## CoPt12Zn3 (P4/mmm)
r2SCAN results
net magnetic moment per formula unit: 0.00 μB

## BaFe2S3 (Pm)
r2SCAN results
net magnetic moment per formula unit: 0.00 μB

## La3Si4 (Immm)
r2SCAN results
net magnetic moment per formula unit: 0.60 μB

## B3Ir6Pt (R3m)
r2SCAN results
net magnetic moment per formula unit: 0.00 μB

## MnPd6Tl (I4mm)
r2SCAN results
remark: the magnetic order is undecided
net magnetic moment per formula unit: 5.10 μB

## AgAuNi8 (P2/m)
LDA (VWN) results
remark: another spin order may be lower
net magnetic moment per formula unit: 4.67 μB

## AlInMgP2Se (Pc)
r2SCAN+rVV10 results
net magnetic moment per formula unit: 0.00 μB

## CdO3Po (Pna21)
r2SCAN+rVV10 results
net magnetic moment per formula unit: 0.00 μB

## Th7Te12 (P-6)
r2SCAN+rVV10 results
remark: the magnetic order is undecided
net magnetic moment per formula unit: 0.15 μB

## As5SnTa4 (Pmm2)
r2SCAN+rVV10 results
net magnetic moment per formula unit: 0.00 μB

## AlCoIn2Ir2Ti3 (Amm2)
MS-PBEl results
net magnetic moment per formula unit: 0.33 μB

## Li2MgP2Zn (I-42d)
r2SCANh results
net magnetic moment per formula unit: 0.00 μB

## CuInSe3U (Cmcm)
r2SCAN+rVV10 results
net magnetic moment per formula unit: 0.00 μB

## Hg12Mg (Im-3)
r2SCAN+rVV10 results
net magnetic moment per formula unit: 0.00 μB

## Mn6FeCo5 (Immm)
r2SCAN results
net magnetic moment per formula unit: 23.07 μB

## Au2CsRb (Fm-3m)
r2SCAN results
net magnetic moment per formula unit: 0.00 μB